Y2MgNi [P4/mmm]
functional: r2SCAN meta-GGA
energy above hull: 34 meV/atom
cohesive energy: 3.86 eV/atom
states at Fermi level: 0.67 per eV per atom
unenhanced Sommerfeld coefficient: 6.32 mJ/(mol K²)
density: 4.61 g/cm³

Sr2Ni3CuP4 [P-4m2]
functional: r2SCAN meta-GGA
energy above hull: 56 meV/atom
cohesive energy: 4.28 eV/atom
states at Fermi level: 0.47 per eV per atom
unenhanced Sommerfeld coefficient: 11.2 mJ/(mol K²)
density: 5.70 g/cm³

ordered NiGa₀.₂₅Al₀.₇₅ [No. 123]
functional: r2SCAN meta-GGA
energy above hull: 8 meV/atom
cohesive energy: 4.63 eV/atom
states at Fermi level: 0.40 per eV per atom
unenhanced Sommerfeld coefficient: 1.88 mJ/(mol K²)
density: 6.79 g/cm³

CaIrPtSi₂ [No. 119]
functional: r2SCAN meta-GGA
energy above hull: 56 meV/atom
cohesive energy: 5.82 eV/atom
states at Fermi level: 0.33 per eV per atom
unenhanced Sommerfeld coefficient: 3.90 mJ/(mol K²)
density: 9.58 g/cm³
formation energy with spin-orbit coupling: -0.959 eV/atom

TiRh₂Al₃ [No. 123]
functional: r2SCAN meta-GGA
energy above hull: 46 meV/atom
cohesive energy: 5.30 eV/atom
states at Fermi level: 0.29 per eV per atom
unenhanced Sommerfeld coefficient: 4.08 mJ/(mol K²)
density: 6.51 g/cm³

Pd2ZrGa [Pmmn]
functional: r2SCAN meta-GGA
energy above hull: 37 meV/atom
cohesive energy: 4.94 eV/atom
states at Fermi level: 0.64 per eV per atom
unenhanced Sommerfeld coefficient: 6.08 mJ/(mol K²)
density: 9.51 g/cm³

Zr₃GeSi [No. 65]
functional: r2SCAN meta-GGA
energy above hull: 1 meV/atom
cohesive energy: 6.03 eV/atom
states at Fermi level: 0.77 per eV per atom
unenhanced Sommerfeld coefficient: 9.10 mJ/(mol K²)
density: 6.51 g/cm³

Nb3VMo8 [Immm]
functional: r2SCAN meta-GGA
energy above hull: 11 meV/atom
cohesive energy: 5.86 eV/atom
states at Fermi level: 0.47 per eV per atom
unenhanced Sommerfeld coefficient: 13.3 mJ/(mol K²)
density: 9.51 g/cm³

HfPdAuGa [No. 216]
functional: r2SCAN meta-GGA
energy above hull: 116 meV/atom
cohesive energy: 4.75 eV/atom
states at Fermi level: 0.37 per eV per atom
unenhanced Sommerfeld coefficient: 3.48 mJ/(mol K²)
density: 13.48 g/cm³
formation energy with spin-orbit coupling: -0.582 eV/atom

Co₅Pt [No. 8]
functional: r2SCAN meta-GGA
energy above hull: 66 meV/atom
cohesive energy: 4.90 eV/atom
states at Fermi level: 0.77 per eV per atom
unenhanced Sommerfeld coefficient: 10.92 mJ/(mol K²)
density: 11.68 g/cm³
formation energy with spin-orbit coupling: -0.011 eV/atom

Tc₂Ru₅Ir [No. 38]
functional: r2SCAN meta-GGA
energy above hull: 0.0 meV/atom
cohesive energy: 6.52 eV/atom
states at Fermi level: 0.68 per eV per atom
unenhanced Sommerfeld coefficient: 12.80 mJ/(mol K²)
density: 13.53 g/cm³
formation energy with spin-orbit coupling: -0.127 eV/atom

ζ-MnZn₁₃
functional: r2SCAN meta-GGA
energy above hull: 64 meV/atom
cohesive energy: 1.56 eV/atom
states at Fermi level: 0.23 per eV per atom
unenhanced Sommerfeld coefficient: 7.7 mJ/(mol K²)
density: 7.29 g/cm³

Ba₂Sr₄Bi₃O₂ [No. 139]
functional: r2SCAN+rVV10
energy above hull: 91 meV/atom
cohesive energy: 4.11 eV/atom
states at Fermi level: 0.49 per eV per atom
unenhanced Sommerfeld coefficient: 12.6 mJ/(mol K²)
density: 5.99 g/cm³
formation energy with spin-orbit coupling: -1.803 eV/atom

ordered Hf₀.₂Ti₀.₈Se₂ [No. 164]
functional: r2SCAN+rVV10
energy above hull: 12 meV/atom
cohesive energy: 4.90 eV/atom
states at Fermi level: 0.12 per eV per atom
unenhanced Sommerfeld coefficient: 0.84 mJ/(mol K²)
density: 5.66 g/cm³
formation energy with spin-orbit coupling: -1.341 eV/atom

PdAlTe2 [R3m]
functional: r2SCAN+rVV10
energy above hull: 83 meV/atom
cohesive energy: 3.75 eV/atom
states at Fermi level: 0.41 per eV per atom
unenhanced Sommerfeld coefficient: 3.88 mJ/(mol K²)
density: 6.35 g/cm³
formation energy with spin-orbit coupling: -0.449 eV/atom

Sc₄CoPd [No. 15]
functional: r2SCAN meta-GGA
energy above hull: 55 meV/atom
cohesive energy: 4.53 eV/atom
states at Fermi level: 0.78 per eV per atom
unenhanced Sommerfeld coefficient: 10.98 mJ/(mol K²)
density: 4.78 g/cm³

Pd₁₂InSb₃ [No. 123]
functional: r2SCAN meta-GGA
energy above hull: 35 meV/atom
cohesive energy: 4.11 eV/atom
states at Fermi level: 0.47 per eV per atom
unenhanced Sommerfeld coefficient: 17.6 mJ/(mol K²)
density: 11.28 g/cm³
formation energy with spin-orbit coupling: -0.404 eV/atom

Tl4CaCdO8 [R3m]
functional: r2SCAN meta-GGA
energy above hull: 33 meV/atom
cohesive energy: 3.62 eV/atom
states at Fermi level: 0.05 per eV per atom
unenhanced Sommerfeld coefficient: 1.7 mJ/(mol K²)
density: 8.46 g/cm³
formation energy with spin-orbit coupling: -1.146 eV/atom

MoCoZn [No. 107]
functional: r2SCAN meta-GGA
energy above hull: 90 meV/atom
cohesive energy: 3.89 eV/atom
states at Fermi level: 0.38 per eV per atom
unenhanced Sommerfeld coefficient: 2.70 mJ/(mol K²)
density: 9.20 g/cm³

Y₂ZrAl [No. 44]
functional: r2SCAN meta-GGA
energy above hull: 124 meV/atom
cohesive energy: 4.54 eV/atom
states at Fermi level: 0.70 per eV per atom
unenhanced Sommerfeld coefficient: 6.60 mJ/(mol K²)
density: 4.76 g/cm³

CaIrGa2Al2 [Pmma]
functional: r2SCAN meta-GGA
energy above hull: 113 meV/atom
cohesive energy: 4.31 eV/atom
states at Fermi level: 0.21 per eV per atom
unenhanced Sommerfeld coefficient: 2.94 mJ/(mol K²)
density: 6.43 g/cm³
formation energy with spin-orbit coupling: -0.621 eV/atom

La3ON2 [Immm]
functional: r2SCAN meta-GGA
energy above hull: 0.0 meV/atom
cohesive energy: 6.15 eV/atom
states at Fermi level: 0.24 per eV per atom
unenhanced Sommerfeld coefficient: 3.36 mJ/(mol K²)
density: 7.06 g/cm³

La₂Pt₉Al [No. 65]
functional: r2SCAN meta-GGA
energy above hull: 0.0 meV/atom
cohesive energy: 6.18 eV/atom
states at Fermi level: 0.48 per eV per atom
unenhanced Sommerfeld coefficient: 13.4 mJ/(mol K²)
density: 15.38 g/cm³
formation energy with spin-orbit coupling: -0.935 eV/atom

SrAgAlGe₂ [No. 119]
functional: r2SCAN meta-GGA
energy above hull: 67 meV/atom
cohesive energy: 3.56 eV/atom
states at Fermi level: 0.39 per eV per atom
unenhanced Sommerfeld coefficient: 4.55 mJ/(mol K²)
density: 5.72 g/cm³